Computed values

[r2SCAN+rVV10] monoclinic Rb₂ErInBr₆ [P2₁/c, monoclinic]: unit-cell volume = 720.8 Å³, number of formula units Z = 2, volume per atom = 36.04 Å³
[PBEsol] CdZnTe2 [Cm]: cell volume = 494.0 Å³, number of atoms in the cell = 16
[PBE] tetragonal SrCu₂O₂ [I4₁/amd, tetragonal]: volume of the conventional unit cell = 302.8 Å³, number of atoms in the cell = 20, volume per atom = 15.14 Å³
[r²SCAN] rhombohedral HgZn₄S₃Te₂ [R3m, rhombohedral]: cell volume V (hexagonal axes) = 731.5 Å³, number of formula units Z = 3